DFT results

Task: estimate the r2SCAN result for YSc3Zn8 (space group P3m1, no. 156).
Answer: shortest Zn–Zn distance 2.57 Å, d_NN(Sc–Zn) 2.96 Å and d_NN(Y–Zn) 3.09 Å